First-principles data

Within DFT (r2SCAN), a (100)-oriented surface of SnCu4Sc (F-43m, cubic) (2 Cu termination above Sn) is found to have a work function Φ of 3.71 eV.

A (100)-oriented surface of Mo5TiSi2 (P-4m2, tetragonal) (half a layer of Mo termination above TiMoSi) was studied in DFT (r2SCAN), where its work function Φ equals 4.13 eV.

A (110)-oriented surface of PtCoFe (I4mm, tetragonal) (7.6 Å film) was studied in HSEsol, where its work function Φ equals 4.71 eV.

The (001) surface of La2Ag3InGa4 (P-4m2) (ending in La over Ga) was studied in DFT (r2SCAN), where its work function Φ equals 2.36 eV.

A (100)-oriented surface of Fe4ZrSi2 (Pnnm, orthorhombic) (Fe termination above Fe and Si) was studied in DFT (r2SCAN), where its work function Φ equals 4.01 eV.

A (101)-oriented surface of Pt7MgGe2 (I4/mmm, tetragonal) (half a layer of Pt termination above Mg) was studied in DFT (r2SCAN), where its work function Φ equals 4.56 eV.

Within DFT (r2SCAN), a (110)-oriented surface of AlAu3Mg2 (Cmmm, orthorhombic) (Mg termination above Au and Al) is found to have a work function Φ of 3.64 eV.

Within DFT (r2SCAN), a (110)-oriented surface of WV2HfN2 (P4mm, tetragonal) (4.3 Å film) is found to have a work function Φ of 3.75 eV.